compound; symmetry; theory; result
ZrTa2WC4; R3m, #160; PBEsol; unit cell volume (hexagonal axes, Z = 3) 266.9 Å³
CaMg3; P63/mmc, #194; TM; "unit cell volume (Z = 2) 207.9 Å³; volume per atom 25.98 Å³"
ZnGaSnSb3; Imm2, #44; r²SCAN; volume of the conventional unit cell (Z = 2) 368.5 Å³
GeSi2; P-3m1, #164; PET-OMat-S (machine-learned potential); "unit cell volume (Z = 2) 128.5 Å³; volume per atom 21.41 Å³"
CdBi2S4; R-3m, #166; PET-MAD-S 1.6+D3(BJ) (machine-learned potential); "volume of the conventional unit cell (hexagonal axes) 506.6 Å³; number of atoms in the cell 21; volume per atom 24.12 Å³"
HfCu2In; Fm-3m, #225; PET-MAD-S 1.6 (machine-learned potential); "volume of the unit cell 256.3 Å³; number of formula units Z 4"
arsenopyrite-type FeAsTe; -; r2SCAN+rVV10; "conventional cell volume 212.5 Å³; number of atoms in the cell 12"
As2Te3; C2/m, #12; r2SCAN+rVV10; volume of the unit cell (20 atoms) 583.8 Å³